Simulation summary

With r2SCAN meta-GGA, we obtain for tetragonal zirconium palladium antimonide (Zr2PdSb3) (space group #115) a bare Drude plasma energy of 3.89 eV, a lowest of the three principal unscreened plasma energies of 1.60 eV, a Q_LSP (−ε′/ε″) at 633 nm of 0.06, a fraction of incident sunlight absorbed by an opaque specimen of 46 %, a daylight transmittance of a 10 nm film of 30 % and a mean interband ε″ (800–2500 nm) of 25.
With r2SCAN meta-GGA, we obtain for tetragonal Co2Pt3Cu intermetallic (space group #123) a bare Drude plasma energy of 6.49 eV, a lowest of the three principal unscreened plasma energies of 5.68 eV, a Q_LSP (−ε′/ε″) at 633 nm of 0.40, a fraction of incident sunlight absorbed by an opaque specimen of 31 %, a daylight transmittance of a 10 nm film of 17 % and a spectral width of the indefinite-permittivity range of 0.00 eV.
Calculations on cubic titanium nickel nitride (Ti4Ni2N) (space group #227) with r2SCAN meta-GGA yield a bare Drude plasma energy of 1.78 eV, an energy of the lowest-lying plasmon of 14.88 eV, a fraction of incident sunlight absorbed by an opaque specimen of 46 %, a daylight transmittance of a 10 nm film of 23 % and a mean interband ε″ (800–2500 nm) of 39.
With r2SCAN meta-GGA, we obtain for orthorhombic Sr3Ni2In3 intermetallic (space group #63) a bare Drude plasma energy of 2.96 eV, a lowest of the three principal unscreened plasma energies of 1.41 eV, an energy of the lowest-lying plasmon of 10.65 eV, a Q_LSP (−ε′/ε″) at 633 nm of 0.36, a fraction of incident sunlight absorbed by an opaque specimen of 39 % and a daylight transmittance of a 10 nm film of 36 %.
With r2SCAN meta-GGA, we obtain for cubic CaYGa2 intermetallic (space group #225) a bare Drude plasma energy of 5.41 eV, an energy of the lowest-lying plasmon of 11.62 eV, a fraction of incident sunlight absorbed by an opaque specimen of 39 %, a daylight transmittance of a 10 nm film of 16 % and a mean interband ε″ (800–2500 nm) of 16.
Calculations on tetragonal MnNi5Al4 intermetallic (space group #123) with r2SCAN meta-GGA yield a bare Drude plasma energy of 5.96 eV, a lowest of the three principal unscreened plasma energies of 5.56 eV, an energy of the lowest-lying plasmon of 17.32 eV, a Q_LSP (−ε′/ε″) at 633 nm of 0.17, a fraction of incident sunlight absorbed by an opaque specimen of 39 % and a daylight transmittance of a 10 nm film of 41 %.
With r2SCAN meta-GGA, we obtain for orthorhombic Y2NiRh intermetallic (space group #38) a bare Drude plasma energy of 3.96 eV, a lowest of the three principal unscreened plasma energies of 3.30 eV, an energy of the lowest-lying plasmon of 9.59 eV, a Q_LSP (−ε′/ε″) at 633 nm of 0.16, a fraction of incident sunlight absorbed by an opaque specimen of 42 % and a daylight transmittance of a 10 nm film of 21 %.
With r2SCAN meta-GGA, we obtain for monoclinic gadolinium molybdenum carbide (Gd2Mo2C3) (space group #12) a bare Drude plasma energy of 2.59 eV, a lowest of the three principal unscreened plasma energies of 1.69 eV, an energy of the lowest-lying plasmon of 16.99 eV, a fraction of incident sunlight absorbed by an opaque specimen of 49 %, a daylight transmittance of a 10 nm film of 33 % and a spectral width of the indefinite-permittivity range of 0.00 eV.
With r2SCAN meta-GGA, we obtain for BaPdIn2Si (space group I4mm) a bare Drude plasma energy of 5.03 eV, a lowest of the three principal unscreened plasma energies of 4.67 eV, an energy of the lowest-lying plasmon of 11.71 eV, a fraction of incident sunlight absorbed by an opaque specimen of 43 %, a daylight transmittance of a 10 nm film of 22 % and a spectral width of the indefinite-permittivity range of 0.00 eV.
With r2SCAN meta-GGA, we obtain for tetragonal yttrium iridium gold carbide (Y2IrAuC) (space group #123) a bare Drude plasma energy of 4.30 eV, a lowest of the three principal unscreened plasma energies of 4.18 eV, an energy of the lowest-lying plasmon of 13.89 eV, a fraction of incident sunlight absorbed by an opaque specimen of 48 %, a daylight transmittance of a 10 nm film of 33 % and a spectral width of the indefinite-permittivity range of 0.00 eV.
Calculations on Y2AuSb4 (space group P-4m2) with r2SCAN+rVV10 yield a bare Drude plasma energy of 5.15 eV, a lowest of the three principal unscreened plasma energies of 2.76 eV, an energy of the lowest-lying plasmon of 14.50 eV, a fraction of incident sunlight absorbed by an opaque specimen of 41 %, a daylight transmittance of a 10 nm film of 32 % and a spectral width of the indefinite-permittivity range of 0.00 eV.
Calculations on MgAg5Al2 (space group I4/mmm) with r2SCAN meta-GGA yield a bare Drude plasma energy of 7.68 eV, a lowest of the three principal unscreened plasma energies of 7.52 eV, a Q_LSP (−ε′/ε″) at 633 nm of 0.38, a fraction of incident sunlight absorbed by an opaque specimen of 27 %, a daylight transmittance of a 10 nm film of 22 % and a spectral width of the indefinite-permittivity range of 0.00 eV.
With r2SCAN meta-GGA, we obtain for monoclinic Y2HfAu6 intermetallic (space group #12) a bare Drude plasma energy of 3.34 eV, a lowest of the three principal unscreened plasma energies of 2.90 eV, an energy of the lowest-lying plasmon of 11.41 eV, a fraction of incident sunlight absorbed by an opaque specimen of 45 %, a daylight transmittance of a 10 nm film of 29 % and a spectral width of the indefinite-permittivity range of 0.00 eV.
With r2SCAN meta-GGA, we obtain for tetragonal SrMgZn3 intermetallic (space group #131) a bare Drude plasma energy of 6.40 eV, a lowest of the three principal unscreened plasma energies of 5.33 eV, an energy of the lowest-lying plasmon of 11.02 eV, a Q_LSP (−ε′/ε″) at 633 nm of 1.0, a fraction of incident sunlight absorbed by an opaque specimen of 23 % and a daylight transmittance of a 10 nm film of 32 %.
With r2SCAN meta-GGA, we obtain for monoclinic La4Pd2In5 intermetallic (space group #10) a bare Drude plasma energy of 3.20 eV, a lowest of the three principal unscreened plasma energies of 2.64 eV, an energy of the lowest-lying plasmon of 11.53 eV, a Q_LSP (−ε′/ε″) at 633 nm of 0.30, a fraction of incident sunlight absorbed by an opaque specimen of 40 % and a daylight transmittance of a 10 nm film of 30 %.
Calculations on orthorhombic molybdenum iridium boride (Mo2IrB2) (space group #58) with r2SCAN meta-GGA yield a bare Drude plasma energy of 3.41 eV, a lowest of the three principal unscreened plasma energies of 2.79 eV, a Q_LSP (−ε′/ε″) at 633 nm of 0.28, a fraction of incident sunlight absorbed by an opaque specimen of 35 %, a daylight transmittance of a 10 nm film of 17 % and a spectral width of the indefinite-permittivity range of 0.00 eV.